With r2SCAN, we obtain for Ag2HfSiO5 [Pna21] a cell volume of 959.0 Å³ and a number of atoms in the cell of 72. With optB88-vdW, we obtain for GaAl₃AsSb₃ [P3m1, No. 156] a unit cell volume (8 atoms) of 233.1 Å³. Calculations on Zr₂InGe [P4/mmm, No. 123] with PET-OMat-S (machine-learned potential) yield a unit cell volume of 82.61 Å³ and a number of atoms in the cell of 4. Calculations on CdHg2Zn2S5 [R3m] with Stillinger-Weber (force field) yield a conventional cell volume (hexagonal axes) of 683.5 Å³ and a number of formula units Z of 3. With PBEsol, we obtain for Ca₃P₂O₈ [C2/m, No. 12] (remark: doubtful: it relaxed to a cell whose proportions differ from the given one's by over 8%) a unit-cell volume of 293.5 Å³ and a number of formula units Z of 2. With PBEsol, we obtain for Ru₂Ge₃ [P4̄c2, No. 116] a unit-cell volume of 300.6 Å³ and a number of formula units Z of 4. With r2SCANh, we obtain for LuSc₁₅W₁₆N₄₈ [R3, No. 146] a unit cell volume (hexagonal axes) of 2770 Å³ and a number of atoms in the cell of 240. With r2SCAN+SOC, we obtain for Ga₄N₃As [P3m1, No. 156] a unit cell volume of 110.2 Å³ and a number of formula units Z of 1. Calculations on Ba₂CdBiAs [Cmc2₁, No. 36] with PBEsol yield a cell volume of 694.9 Å³ and a number of atoms in the cell of 20. Calculations on CoAsS (cobalt arsenide sulfide) [Pmn2₁, No. 31] with r2SCAN yield a unit cell volume of 88.50 Å³ and a number of formula units Z of 2. With r2SCAN+D3(BJ), we obtain for C2H6Zn [P21/c] a volume of the unit cell of 333.3 Å³ and a number of atoms in the cell of 36. With HSE03, we obtain for D022 VAl3 [I4/mmm] a volume of the conventional unit cell (Z = 2) of 115.3 Å³. Calculations on Ga₃AsS₂ [Immm, No. 71] with HSE06 yield a unit cell volume of 217.8 Å³, a number of atoms in the cell of 12 and a volume per atom of 18.15 Å³. With r2SCAN, we obtain for Ca3Ag2Al7 [R-3m] a unit-cell volume (hexagonal axes, 36 atoms) of 726.5 Å³. Calculations on Ca2PdRh3Ge2P2 [C2] with PET-OMat-S (machine-learned potential) yield a cell volume V of 346.1 Å³, a number of atoms in the cell of 20 and a volume per atom of 17.31 Å³. Calculations on Sc₄Rh₇Ge₆ [Im3̄m, No. 229] with r2SCAN yield a unit cell volume (Z = 2) of 535.8 Å³. With r2SCAN, we obtain for KBiF₆ (potassium hexafluorobismuthate(V)) [R3̄m, No. 166] a conventional cell volume (hexagonal axes) of 390.2 Å³ and a number of atoms in the cell of 24. With r2SCAN, we obtain for Sc11Ag4Al9 [Cmmm] a cell volume (Z = 2) of 932.6 Å³. Calculations on Hf₂NbN₃ [I4/mmm, No. 139] with PBE yield a unit-cell volume of 137.9 Å³ and a number of atoms in the cell of 12. Calculations on CdHgTe₂ [Pmn2₁, No. 31] with WC yield a unit cell volume of 293.8 Å³ and a number of atoms in the cell of 8. With PET-OMAD-S (machine-learned potential), we obtain for GeS2 [P21/c] a volume of the unit cell (36 atoms) of 853.5 Å³. Calculations on Al5N3O3 [Pmm2] with r2SCAN+D3(BJ) yield a cell volume V (11 atoms) of 122.7 Å³ and a volume per atom of 11.15 Å³. With r2SCAN, we obtain for Al4Ru5 [I4/mmm] a unit cell volume of 257.9 Å³ and a number of atoms in the cell of 18. With r2SCAN, we obtain for TcAl2 [I4/mmm] a volume of the conventional unit cell (Z = 2) of 85.74 Å³ and a volume per atom of 14.29 Å³.